Calculated properties

According to MACE-MPA-0 (machine-learned potential), Ag$_{5}$Ti$_{2}$ (space group #166) has an elastic stiffness coefficient c$_{44}$ of 23.14 GPa, a Hill-averaged Poisson ratio of 0.388, a polycrystalline longitudinal sound velocity of 3.737 km s⁻¹, a polycrystalline transverse sound velocity of 1.601 km s⁻¹ and a Debye temperature from elastic wave velocities of 205.8 K.